DFT results

DFT (r2SCAN) gives hexagonal europium niobium boride EuNb2B6 (P6/mmm) a shear modulus of 202.6 GPa and a Young's modulus of 466 GPa.